When Tl11AgSr12Br24Cl12 (space group Imm2) is calculated with r2SCAN+rVV10, the unit-cell volume (Z = 2) is 3944 Å³ and the volume per atom is 32.87 Å³.

When tetragonal LiPuN2 (space group I41/amd) is calculated with r2SCAN meta-GGA, the volume of the unit cell (16 atoms) is 206.9 Å³.

When rhombohedral MoCo3 (space group R-3m) is calculated with r2SCAN meta-GGA, the cell volume (hexagonal axes, 36 atoms) is 412.9 Å³.

When RbNa2As (space group R-3m) is calculated with HSE06 hybrid DFT, the conventional cell volume (hexagonal axes, Z = 3) is 376.5 Å³ and the volume per atom is 31.37 Å³.

We ran LC-ωPBE on trigonal PbBeZn2S4 (space group P3m1) and found that its cell volume V is 165.8 Å³ and its number of formula units Z is 1.

We ran DFT (PBEsol) on orthorhombic GeSi3 (space group Cmcm) and found that its volume of the conventional unit cell is 330.3 Å³ and its number of formula units Z is 4.

We ran EAM (force field) on orthorhombic FePtCu (space group Imm2) and found that its cell volume V (6 atoms) is 72.69 Å³.

When Li7TaO6 (space group R3) is calculated with MACE-MPA-0 (machine-learned potential), the conventional cell volume (hexagonal axes) is 402.3 Å³ and the number of atoms in the cell is 42.

We ran HISS on tetragonal MgSO4 (magnesium sulphate) (space group I-4) and found that its cell volume is 215.7 Å³ and its number of atoms in the cell is 12.

We ran SG4 on trigonal BaSrZn2Sn2 (space group P-3m1) and found that its unit cell volume is 172.0 Å³, its number of formula units Z is 1 and its volume per atom is 28.66 Å³.

We ran HISS on hexagonal SrZnOTe (space group P63mc) and found that its cell volume V is 187.1 Å³, its number of atoms in the cell is 8 and its volume per atom is 23.39 Å³.

We ran DFT (PBE) on tetragonal MnFePtCo (space group P4mm) and found that its unit-cell volume (Z = 1) is 52.73 Å³.

We ran MACE-MPA-0 (machine-learned potential) on Hf3Si3N8 (space group C2) and found that its unit-cell volume is 330.5 Å³ and its number of atoms in the cell is 28.

We ran r2SCAN meta-GGA on MgTiCuIn (space group P4mm) and found that its unit-cell volume is 70.48 Å³ and its number of formula units Z is 1.

We ran optB88-vdW on Ti2AlC MAX phase (space group P63/mmc) and found that its unit-cell volume is 111.5 Å³ and its number of formula units Z is 2.

When rhombohedral Zr2Rh2BiSb (space group R3m) is calculated with DFT (PBE), the unit cell volume (hexagonal axes, Z = 3) is 390.3 Å³ and the volume per atom is 21.68 Å³.

We ran DFT (PBEsol) on orthorhombic TiTaCo4Ni2 (space group Pmm2) and found that its conventional cell volume is 91.43 Å³ and its number of formula units Z is 1.

We ran r2SCAN meta-GGA on rhombohedral Dy2Hg3 (space group R-3m) and found that its unit-cell volume (hexagonal axes, 15 atoms) is 369.6 Å³ and its volume per atom is 24.64 Å³.

We ran DFT (PBEsol) on monoclinic PdPtBi2O8 (space group P2/m) and found that its volume of the unit cell (Z = 1) is 153.9 Å³.

When rhombohedral LiPb3O6 (space group R3) is calculated with vdW-DF-cx, the volume of the unit cell (hexagonal axes) is 417.6 Å³ and the number of atoms in the cell is 30.

We ran PET-OMat-S (machine-learned potential) on trigonal Ga3SbAs2 (space group P3m1) and found that its unit-cell volume is 155.3 Å³, its number of atoms in the cell is 6 and its volume per atom is 25.88 Å³.

We ran PET-OMat-S (machine-learned potential) on monoclinic HfTiGeSi3 (space group C2) and found that its unit cell volume (12 atoms) is 188.6 Å³ and its volume per atom is 15.72 Å³.

We ran PET-OMat-S (machine-learned potential) on hexagonal V3As2Se3 (space group P-62m) (remark: not the ground state) and found that its volume of the conventional unit cell is 142.3 Å³ and its number of atoms in the cell is 8.

We ran DFT (PBEsol) on Gd2S2Te (space group I4/mmm) and found that its conventional cell volume (10 atoms) is 262.2 Å³.

When tetragonal TiVN (space group P4/nmm) is calculated with SevenNet-0 (machine-learned potential), the conventional cell volume (6 atoms) is 65.99 Å³ and the volume per atom is 11.00 Å³.

When orthorhombic BaCdS2 (space group Pnma) is calculated with r2SCAN+rVV10, the volume of the unit cell (Z = 4) is 421.0 Å³ and the volume per atom is 26.31 Å³.

We ran r2SCAN meta-GGA on tetragonal NbAu4 (space group I4/m) and found that its unit-cell volume is 174.0 Å³, its number of atoms in the cell is 10 and its volume per atom is 17.40 Å³.

When tetragonal Hg4GeSTe4 (space group I4mm) is calculated with r2SCAN meta-GGA, the cell volume (Z = 2) is 561.8 Å³.

We ran r2SCAN+D3(BJ) on orthorhombic AgS2TaO7 (space group Cmcm) and found that its unit cell volume (Z = 4) is 595.7 Å³ and its volume per atom is 13.54 Å³.

We ran r2SCAN+U on MgMnF5 (space group P21/c) and found that its cell volume is 340.8 Å³, its number of formula units Z is 4 and its volume per atom is 12.17 Å³.

We ran DFT-LDA on rhombohedral CsIO3 (caesium iodate) (space group R3m) and found that its volume of the unit cell (hexagonal axes) is 270.6 Å³ and its number of formula units Z is 3.

We ran r2SCAN+rVV10 on tetragonal PdCu2Al3 (space group P4/mmm) and found that its cell volume V (6 atoms) is 79.54 Å³.